Simulation summary

Q: What does r²SCAN give for O<sub>12</sub>WY<sub>6</sub> (No. 148)?
A: The bulk modulus is 156 GPa.

Task: estimate the SCAN result for rhombohedral Sb.
Answer: bulk modulus 51 GPa
In experiments on it, the bulk modulus is 39.7 GPa.

Q: What does r²SCAN give for ZrRh2Ir (P4/mmm)?
A: The bulk modulus is 249 GPa.

Task: estimate the r2SCAN+U result for Bi<sub>2</sub>MnO<sub>6</sub>Ti (No. 7).
Answer: bulk modulus 60 GPa

Task: estimate the r2SCAN, Reuss's bound, as under hydrostatic pressure result for smithsonite (CO<sub>3</sub>Zn).
Answer: bulk modulus 138 GPa
When it is measured, the bulk modulus is 124 GPa.

Task: estimate the r²SCAN result for HfW<sub>7</sub> (No. 229).
Answer: bulk modulus 287 GPa

Q: What does r2SCAN+U give for FeLiO<sub>8</sub>Se<sub>2</sub> (No. 12)?
A: The bulk modulus is 43 GPa.

Q: What does r2SCAN+U give for Co<sub>2</sub>NbO<sub>24</sub>P<sub>6</sub>Ti<sub>3</sub> (No. 146)?
A: The bulk modulus is 131 GPa.